Simulation summary

Task: estimate the r2SCAN+rVV10 result for C8H22Al2F2N2O8P2 (#2).
Answer: CV,m at 50 K 97 J/(mol K), CV,m at 100 K 202 J/(mol K), CV,m at 200 K 340 J/(mol K), CV,m at 298 K 451 J/(mol K), CV,m at 600 K 708 J/(mol K) and CV,m at 1000 K 888 J/(mol K)

Q: What does DFT-r2SCAN give for pyrochlore Tc2Nd2O7?
A: The CV,m at 50 K is 34 J/(mol K), the CV,m at 100 K is 89 J/(mol K), the CV,m at 200 K is 173 J/(mol K), the CV,m at 298 K is 216 J/(mol K), the CV,m at 600 K is 256 J/(mol K) and the CV,m at 1000 K is 267 J/(mol K).

Q: What does DFT-r2SCAN give for Gd2GeO5 (#15)?
A: The CV,m at 50 K is 32.0 J/(mol K), the CV,m at 100 K is 75.2 J/(mol K), the CV,m at 200 K is 128.0 J/(mol K), the CV,m at 298 K is 156.0 J/(mol K), the CV,m at 600 K is 185.6 J/(mol K) and the CV,m at 1000 K is 194.4 J/(mol K).

Q: What does DFT-r2SCAN give for Ni9Ti2Zr (#166)?
A: The CV,m at 50 K is 43 J/(mol K), the CV,m at 100 K is 155 J/(mol K), the CV,m at 200 K is 248 J/(mol K), the CV,m at 298 K is 275 J/(mol K), the CV,m at 600 K is 293 J/(mol K) and the CV,m at 1000 K is 298 J/(mol K).